DFT results

SrY₅ [Amm2, No. 38] by DFT-r2SCAN -> net magnetization 0.69 μB per atom
half-Heusler HfNiSi by DFT-r2SCAN -> net magnetization 0.00 μB per atom
RbGeB₃O₇ [Pna2₁, No. 33] by DFT-r2SCAN -> net magnetization 0.00 μB per atom
TbTiVN₄ [Pna2₁, No. 33] by DFT-r2SCAN (remark: 4f moments left out) -> net magnetization 0.00 μB per atom
SrAl5 [P6/mmm] by r2SCAN+rVV10 -> net magnetization 0.00 μB per atom
Ta₅W₄Zn, film, in (101) orientation,, approximately 13 Å thick, {510} in cubic notation, with vanadium replacing the outermost tantalum by DFT-PBEsol -> net magnetization 0.10 μB per atom
(NH4)8MnO4(IO4)7 [P-4] by HSE06+D3 -> net magnetization 0.00 μB per atom
Ba₂ReO₄ [I4/mmm, No. 139] by DFT-HSE06 -> net magnetization 0.00 μB per atom
RhNi₅Cu₆(001) slab [P2/m, No. 10], 6.1 Å slab by DFT-r2SCAN -> net magnetization 0.36 μB per atom
LiIrTeO₆ [P-31c, No. 163] by DFT-r2SCAN -> net magnetization 0.00 μB per atom
Ti5WPd4 [P4/mmm] by DFT-r2SCAN -> net magnetization 0.14 μB per atom
RbVF₄ [Cmmm, No. 65] by r2SCAN+U -> net magnetization 0.00 μB per atom